Simulation summary

DFT-r2SCAN run on RhGaSb [F-43m] finished: unscreened Drude plasma energy = 6.13 eV, lowest-energy plasmon = 17.10 eV, localized surface plasmon resonance quality factor −ε1/ε2 at 633 nm = 0.03, solar energy absorption of an opaque layer = 39 %, T_vis of a 10 nm film = 29 %, mean imaginary part of the interband dielectric function from 800 to 2500 nm = 19
r2SCAN+U+rVV10 run on CsRb2CuCl5 [I422] finished: energy above the hull (EAH) = 10 meV atom⁻¹, mass density = 3.30 g cm⁻³
DFT-r2SCAN run on Au1 Hf1 Mo1 Zr1 [F-43m] finished: ρ(300 K) = 20.3 micro-ohm cm
DFT-r2SCAN run on Mn2Pt3Au3 [Pmmm] (remark: without LO-TO splitting) finished: top zone-centre optical mode = 194 cm-1
DFT-r2SCAN run on Fe1 Pd1 Sb2 Ti2 [I-42d] finished: single-axis rms displacement u_rms (Ti, 0 K) = 0.042 angstrom, single-axis rms displacement u_rms (Fe, 0 K) = 0.039 angstrom, single-axis rms displacement u_rms (Pd, 0 K) = 0.034 angstrom, single-axis rms displacement u_rms (Sb, 0 K) = 0.033 angstrom
DFT-r2SCAN run on Ir4 Nb1 Rh1 [Cmmm] finished: D(EF) = 0.62 per eV per atom
DFT-r2SCAN run on Ag1 O6 V2 [C2/c] finished: pressure coefficient of the band gap dE_g/dP = -32.1 meV/GPa, calculated bandgap volume deformation potential αV = 0.97 eV, calculated V(∂Eg^dir/∂V) = 0.07 eV, d ln M/d ln V = -0.13, bulk modulus = 30.3 GPa
HSE06 with spin–orbit coupling run on Ba2TeF2 [I4/mmm], holes finished: Seebeck coefficient S at T = 600 K and doping concentration 1e+18 cm⁻³ = 657 μV K⁻¹, Seebeck coefficient S at T = 600 K and doping concentration 1e+19 cm⁻³ = 460 μV K⁻¹, Seebeck coefficient S at T = 600 K and doping concentration 1e+20 cm⁻³ = 272 μV K⁻¹, Seebeck coefficient S at T = 600 K and doping concentration 1e+21 cm⁻³ = 146 μV K⁻¹